Computed values

formula, space group, method, remark, net magnetisation per formula unit [Bohr magnetons]
monoclinic SnAu2MgO4, "C2/c, no. 15", r2SCAN, -, 0.00
monoclinic InCeNa2Se4, "P2/m, no. 10", r2SCAN+rVV10, -, 0.95
tetragonal PdHf2Mg2, "I4/mmm, no. 139", PBEsol, -, 0.00
CaCu5-type Co5La, -, PBE, -, 6.85
Mn4Pd3Cu, P4/mmm, LDA, not the ground state, 16.98
rhombohedral osmium dinitride, "R-3, no. 148", r2SCAN, -, 0.00
cubic IrSrBa2O6, "Fm-3m, no. 225", LAK, not the ground state, 3.0
monoclinic CoMgCuO3, "Cm, no. 8", r2SCAN+U, the magnetic order is undecided, 2.00
full-Heusler AlCo2Mn, -, OFR2, -, 4.01
orthorhombic NbCsB2O6, "Pmn2_1, no. 31", r2SCAN+rVV10, -, 0.00
orthorhombic IrMoNb2O8, "Imm2, no. 44", HSE06, another spin order may be lower, 1.00
TiCo6Sn6, P6/mmm, r2SCAN, -, 0.00